PBEsol run on TiMoNiAl [F-43m] finished: bulk elastic modulus = 175 GPa
HSE06 run on ZnInGaO4 [R3m], bismuth-on-indium substitution (Bi(In)) (remark: further charges may be stable) finished: luminescence band width at 300 K for capture of a hole by the defect with charge 0 = 0.55 eV
HSE06 run on ZrSiO4 [I41/amd], La on Zr's site next to N on O's site (remark: La_Zr–N_O(+3) may not be converged; the host may rearrange around La_Zr–N_O(+3)) finished: metastable transition level ε(3+/2+) measured from the VBM = 1.45 eV, metastable transition level ε(3+/2+) measured down from the CBM = 5.00 eV
r2SCAN+U run on MgMn4O8 [R-3m] finished: basal-plane hole effective mass = 1.3 m_0
r2SCAN run on ZnCrO4 [Cmcm] finished: Fröhlich polaron constant α of conduction electrons = 3.34, electron polaron binding energy = 182 meV, electron polaron mass = 5.2 m_0, hole Fröhlich parameter αh = 2.58, E_bind of the hole polaron = 138 meV, hole polaron effective mass = 2.4 m_0
r2SCAN run on Sc2Al2Ge2C [I4/mmm] finished: occupied Ge 4p band centre relative to EF = -2.58 eV, 2p-projected electron count per C site in the occupied bands = 3.8, occupied C 2p band centre relative to EF = -4.41 eV
r2SCAN run on Ag3Mg2PtO6 [C2/m], 600 K (remark: metallic, and in good metals electrons carry most of the heat; the lattice part leaves out scattering by electrons, so may be too high) finished: phonon thermal conductivity in the a direction inside one 100 nm grain = 3.9 W/mK, intragrain lattice thermal conductivity along b for a grain size of 100 nm = 3.6 W/mK, lattice thermal conductivity along the c axis within a single 100 nm grain = 6.0 W/mK
r2SCAN+rVV10 run on SrSc4Pt5 [R-3m] finished: mean atomic volume = 19.7 Å³ per atom